DFT results

tetragonal spinel copper manganite(001) surface, terminated by half a plane of Cu, with 2 O beneath by r2SCAN meta-GGA => outer atoms move out from slab middle (Cu) -0.67 Å
TaSiAs [P4/nmm], (101) surface, ending in As over Si by r2SCAN meta-GGA => outer atoms move out from slab middle (As) -0.09 Å
B1 magnesium sulfide(100) surface, MgS-terminated, with MgS beneath by r2SCAN meta-GGA => outer atoms move out from slab middle (Mg) -0.12 Å, outer atoms move out from slab middle (S) 0.07 Å
cubic gadolinium titanate (Gd2Ti2O7) [Fd-3m], (110) facet, terminated by half a plane of GdTi, with 2 O beneath by r2SCAN meta-GGA => outer atoms move out from slab middle (Ti) -0.17 Å, outer atoms move out from slab middle (Gd) -0.08 Å